[r2SCAN] Sr4AgIn12 (Im-3m): shear modulus G = 20.9 GPa, E-modulus = 53.5 GPa, ν = 0.28, density = 6.50 g cm⁻³, bulk modulus = 40.4 GPa, universal elastic anisotropy index = 0.01
[r2SCAN] Mg₃CrSe₄ (Pm-3m): shear modulus G = 47 GPa, E-modulus = 115 GPa
[r2SCAN] SrPdCuIn (R3m): shear modulus G = 22.5 GPa, E-modulus = 59.1 GPa, ν = 0.31, density = 6.49 g cm⁻³, bulk modulus = 48.6 GPa, universal elastic anisotropy index = 1.3
[r²SCAN+rVV10] Li₂ReCl₆ (R-3): shear modulus G = 11.6 GPa, E-modulus = 28.8 GPa, ν = 0.25, density = 3.59 g cm⁻³, bulk modulus = 17.3 GPa, universal elastic anisotropy index = 2.0
[r2SCAN] Nb₄AlC₂ (Cmcm): shear modulus G = 114 GPa, E-modulus = 291 GPa, ν = 0.27, density = 7.14 g cm⁻³, bulk modulus = 214 GPa, universal elastic anisotropy index = 0.52
[r2SCAN] Sr₃Cu₂O₅ (Immm): shear modulus G = 65 GPa, E-modulus = 163 GPa
[r²SCAN+rVV10] Ag₂HgSiTeSe₃ (Cm): shear modulus G = 13 GPa, E-modulus = 34 GPa
[r2SCAN] MnFePd₆ (P4/mmm): shear modulus G = 66.6 GPa, E-modulus = 177 GPa, ν = 0.33, density = 10.7 g cm⁻³, bulk modulus = 175 GPa, universal elastic anisotropy index = 0.91